| Formula | Space group | System | Functional | Remark | Result |
|---|---|---|---|---|---|
| In2AlP2Sb | P3m1 | on the lattice of In2GaP2Sb | PET-OMat-S (machine-learned potential) | - | lowest zone-centre optic mode frequency (negative when imaginary) 40.67 1/cm |
| NbAs | I4_1md | +2.4% biaxial strain in the (100) plane, other dimensions held | DFT-PBEsol | - | lowest zone-centre optic mode frequency (negative when imaginary) 140.5 1/cm |
| ordered Hg0.25Zn0.75Te | Amm2 | - | hybrid DFT (HSE06) | - | lowest zone-centre optic mode frequency (negative when imaginary) 26.36 1/cm |
| TiMo2Si3 | Amm2 | - | DFT-PBEsol | - | lowest zone-centre optic mode frequency (negative when imaginary) 97.76 1/cm |
| YInSc2Te2 | P4mm | +1.6% biaxial strain in the (001) plane, other dimensions held | DFT (r2SCAN) | - | lowest zone-centre optic mode frequency (negative when imaginary) 24.59 1/cm |
| Y5InN6 | P2/m | +2.4% biaxial strain in the (010) plane | DFT (r2SCAN) | - | lowest zone-centre optic mode frequency (negative when imaginary) 58.37 1/cm |
| 3R-TaS2 | R3m | -3% uniaxial strain along [0001] | HSE06+D3(BJ) | - | lowest zone-centre optic mode frequency (negative when imaginary) 252.8 1/cm |
| MgSrS2O8 | R-3 | +3% biaxial strain in the (0001) plane | MACE-MPA-0 (machine-learned potential) | - | lowest zone-centre optic mode frequency (negative when imaginary) -36.05 1/cm |
| BaSr2TiSn2O9 | P3m1 | - | DFT-PBEsol | - | lowest zone-centre optic mode frequency (negative when imaginary) -105.2 1/cm |
| W3Ge | Pm-3n | - | SevenNet-l3i5 (machine-learned potential) | - | lowest zone-centre optic mode frequency (negative when imaginary) 72.52 1/cm |
| Bi3Zn4Ba2P | C222 | +3% biaxial strain in the (001) plane, other dimensions held | PET-MAD-S 1.6 (machine-learned potential) | doubtful: it relaxed to a cell whose proportions differ from the given one's by over 8% | lowest zone-centre optic mode frequency (negative when imaginary) 26.19 1/cm |
| Hg2Cd4STe5 | P3m1 | +2% biaxial strain in the (0001) plane | DFT-PBEsol | - | lowest zone-centre optic mode frequency (negative when imaginary) 13.82 1/cm |
| GaIrZrMg | F-43m | - | DFT-PBEsol | - | lowest zone-centre optic mode frequency (negative when imaginary) 137.3 1/cm; birefringence (ne − no) 0.000 |
| InGa6As5Sb2 | Imm2 | - | DFT (r2SCAN) | - | lowest zone-centre optic mode frequency (negative when imaginary) 34.96 1/cm |
| IrCoRuW | Pmmm | - | DFT-PBEsol | - | lowest zone-centre optic mode frequency (negative when imaginary) 98.27 1/cm |
| NbPt2 | Immm | - | hybrid DFT (HSE06) | - | lowest zone-centre optic mode frequency (negative when imaginary) 107.8 1/cm |
| rutile GeO2 | - | - | HSE12s | - | lowest zone-centre optic mode frequency (negative when imaginary) 181.1 1/cm |
| L12 Rh3Ta | - | - | hybrid DFT (HSE06) | - | lowest zone-centre optic mode frequency (negative when imaginary) 127.2 1/cm |
| SnPb2BeTe4 | P2/m | - | PET-MAD-S 1.6 (machine-learned potential) | - | lowest zone-centre optic mode frequency (negative when imaginary) -187.9 1/cm |
| PtSn2S4Se2 | C2/m | +1% biaxial strain in the (100) plane | PET-OMat-S+D3(BJ) (machine-learned potential) | - | lowest zone-centre optic mode frequency (negative when imaginary) 54.17 1/cm |
| La2Pd2GeAs | P-6m2 | at 1 GPa | DFT (r2SCAN) | - | lowest zone-centre optic mode frequency (negative when imaginary) 45.59 1/cm |
| Y2IrSi | Amm2 | - | PET-OMAD-S (machine-learned potential) | - | lowest zone-centre optic mode frequency (negative when imaginary) 97.61 1/cm |
| SnCoMnTi | F-43m | - | HISS | - | lowest zone-centre optic mode frequency (negative when imaginary) 242.4 1/cm |
| Ti6O | P-31m | +1.2% uniaxial strain along [0001] | GFN1-xTB (tight binding) | - | lowest zone-centre optic mode frequency (negative when imaginary) 155.6 1/cm |